Calculated properties

At the HSE level, the spinel zinc thioindate (1 0 0) surface (outermost layer half a plane of Zn, subsurface In2S4, from the bulk band edges) shows a surface electron affinity of 4.38 eV.
At the HISS+SOC level, a (11-20) film of CdBaOS (thickness t ≈ 8 Å (ordered-cell indices), Pb substitution at the outermost Ba sites) shows an electron affinity of 2.73 eV.
According to MS-B86bl, a (010) film of dicesium selenide (ca. 10 Å thick) has an electron affinity of 0.74 eV.
According to r²SCAN, the rhombohedral sodium azide (11-20) surface (10.9 Å thin film) has a surface electron affinity of 1.05 eV.
At the GGA-PBEsol level, a sheet of indium(II) selenide (uniaxial Δa/a0 = +1.6%, with a the shortest lattice vector) shows an electron affinity of 4.43 eV.
According to r2SCAN+rVV10, the palladous nitrate (1 0 -1) surface (P21/c, No. 14) (outermost layer half a plane of O, subsurface N, O, half a plane of O, half a plane of O, Pd, N, O, half a plane of O and 2 O, from the bulk band edges) has a surface electron affinity of 5.26 eV.
At the HSE level, the TlKO (0 0 1) surface (C2/m, No. 12) (outermost layer K, subsurface O, from the bulk band edges) shows a surface electron affinity of 1.02 eV.
At the r2SCAN+U level, the (111) surface of Ba2NiWO6 (Fm-3m) (ending in half a plane of Ni over BaO3, from the bulk band edges) shows a surface electron affinity of 1.25 eV.